Computed values

strontium zinc bismuth phosphide Sr2ZnBiP [#11], P-site vacancy (V_{P}), optimal growth conditions for forming the defect by r2SCAN+rVV10 with HSE06 band edges (remark: further charges may be stable) → defect formation energy at mid-gap 1.31 eV